Calculated properties

At the HSE level, nickel(II) bromate [Pa-3] (temperature: 300) shows a share of the heat-carrying phonons' scattering that is by four-phonon collisions at 300 K by the Boltzmann equation in HSE06 of 24.0 % and a free path beyond which half of the heat is carried at 300 K by the Boltzmann equation in HSE06 of 19.9 nm.

According to HSE, BeZnPb2As4 [I-4] (temperature: 300) has a share of the heat-carrying phonons' scattering that is by four-phonon collisions at 300 K by the Boltzmann equation in HSE06 of 10.8 % and a free path beyond which half of the heat is carried at 300 K by the Boltzmann equation in HSE06 of 223.1 nm.

At the HSE level, ilmenite-type manganese metagermanate (temperature: 300) shows a share of the heat-carrying phonons' scattering that is by four-phonon collisions at 300 K by the Boltzmann equation in HSE06 of 6.7 % and a free path beyond which half of the heat is carried at 300 K by the Boltzmann equation in HSE06 of 51.2 nm.

At the HSE06+D3 level, ScSbTe3 [R3m] (temperature: 300) shows a share of the heat-carrying phonons' scattering that is by four-phonon collisions at 300 K by the Boltzmann equation in HSE06 of 7.3 % and a free path beyond which half of the heat is carried at 300 K by the Boltzmann equation in HSE06 of 23.8 nm.